Calculated properties

CdSb4Te7 (P-3m1, No. 164) | r2SCAN+D4 with independent particles and HSE06's gap, at long wavelengths | long-wavelength birefringence in the independent-particle approximation: 0.450 | zero-frequency IPA refractive index n(0): 5.54